Pm-3n Nb₃Ge (100)/Cmcm Ca₃VN₃ (100) interface | r2SCAN+rVV10 (remark: this method failed a lab check: work of separation) | ideal work of separation (W_sep) 1.95 J m⁻²